Simulation summary

amorphous H40N30B20Si10 at 1.727 g/cm³; r2SCAN+rVV10 (remark: a learned potential made the glass; this method failed its lab check; its conductivities tend to be low); κ at room temperature in the Allen-Feldman model: 0.626 W/mK; thermal diffusivity at room temperature: 0.349 mm²/s
amorphous S0.39As0.33Se0.28; r2SCAN+rVV10 (remark: a learned potential made the glass; this method failed its lab check; its conductivities tend to be low); κ at room temperature in the Allen-Feldman model: 0.141 W/mK; thermal diffusivity at room temperature: 0.103 mm²/s
amorphous hafnium lanthanum zirconium oxynitride (Hf0.53La0.38Zr0.09O0.982N0.552); r2SCAN+rVV10 (remark: a learned potential made the glass; this method failed its lab check; its conductivities tend to be low); κ at room temperature in the Allen-Feldman model: 0.729 W/mK; thermal diffusivity at room temperature: 0.329 mm²/s
amorphous Ge0.3Se0.26S0.23Sb0.21; r2SCAN+rVV10 (remark: a learned potential made the glass; this method failed its lab check; its conductivities tend to be low); κ at room temperature in the Allen-Feldman model: 0.177 W/mK; thermal diffusivity at room temperature: 0.125 mm²/s
amorphous Y0.43Zr0.43Hf0.14O1.78; r2SCAN+rVV10 (remark: a learned potential made the glass; this method failed its lab check; its conductivities tend to be low); κ at room temperature in the Allen-Feldman model: 0.954 W/mK; thermal diffusivity at room temperature: 0.386 mm²/s
amorphous Si55Al36Zr9 oxide; r2SCAN+rVV10 (remark: a learned potential made the glass; this method failed its lab check; its conductivities tend to be low); κ at room temperature in the Allen-Feldman model: 0.872 W/mK; thermal diffusivity at room temperature: 0.464 mm²/s
amorphous Zn40Ga24Si21Sn15 oxide; r2SCAN+rVV10 (remark: a learned potential made the glass; this method failed its lab check; its conductivities tend to be low); κ at room temperature in the Allen-Feldman model: 0.699 W/mK; thermal diffusivity at room temperature: 0.291 mm²/s
amorphous Al65Si35 oxide; r2SCAN+rVV10 (remark: a learned potential made the glass; this method failed its lab check; its conductivities tend to be low); κ at room temperature in the Allen-Feldman model: 1.19 W/mK; thermal diffusivity at room temperature: 0.542 mm²/s
amorphous Ga42Si30W20In8 oxide; r2SCAN+rVV10 (remark: a learned potential made the glass; the cells have voids; this method failed its lab check; its conductivities tend to be low); κ at room temperature in the Allen-Feldman model: 0.548 W/mK; thermal diffusivity at room temperature: 0.273 mm²/s
amorphous Al36Na31Si17Zr16 oxide; r2SCAN+rVV10 (remark: a learned potential made the glass; this method failed its lab check; its conductivities tend to be low); κ at room temperature in the Allen-Feldman model: 0.864 W/mK; thermal diffusivity at room temperature: 0.395 mm²/s
amorphous Te0.39As0.38Sb0.23; r2SCAN+rVV10 (remark: a learned potential made the glass; this method failed its lab check; its conductivities tend to be low); κ at room temperature in the Allen-Feldman model: 0.140 W/mK; thermal diffusivity at room temperature: 0.111 mm²/s
amorphous Zr0.5Ti0.39La0.11O1.94; r2SCAN+rVV10 (remark: a learned potential made the glass; this method failed its lab check; its conductivities tend to be low); κ at room temperature in the Allen-Feldman model: 0.989 W/mK; thermal diffusivity at room temperature: 0.396 mm²/s
amorphous Ge0.38S0.38Te0.24; r2SCAN+rVV10 (remark: a learned potential made the glass; this method failed its lab check; its conductivities tend to be low); κ at room temperature in the Allen-Feldman model: 0.166 W/mK; thermal diffusivity at room temperature: 0.125 mm²/s
amorphous Ge34Ga20Te30Se16; r2SCAN+rVV10 (remark: a learned potential made the glass; this method failed its lab check; its conductivities tend to be low); κ at room temperature in the Allen-Feldman model: 0.187 W/mK; thermal diffusivity at room temperature: 0.134 mm²/s
amorphous Se0.31Ge0.28As0.26Sb0.15; r2SCAN+rVV10 (remark: a learned potential made the glass; this method failed its lab check; its conductivities tend to be low); κ at room temperature in the Allen-Feldman model: 0.178 W/mK; thermal diffusivity at room temperature: 0.123 mm²/s
amorphous Se0.67Sb0.18Ge0.15; r2SCAN+rVV10 (remark: a learned potential made the glass; this method failed its lab check; its conductivities tend to be low); κ at room temperature in the Allen-Feldman model: 0.143 W/mK; thermal diffusivity at room temperature: 0.111 mm²/s